Calculated properties

| formula | symmetry | functional | second-order elastic constant C11 [GPa] | second-order elastic constant C12 [GPa] | second-order elastic constant C13 [GPa] | second-order elastic constant C22 [GPa] | second-order elastic constant C23 [GPa] | second-order elastic constant C33 [GPa] |
|---|---|---|---|---|---|---|---|---|
| orthorhombic La₄BiAs₃ | Pmmm, #47 | r²SCAN+rVV10 | 117 | 21.0 | 60.0 | 154 | 20.9 | 118 |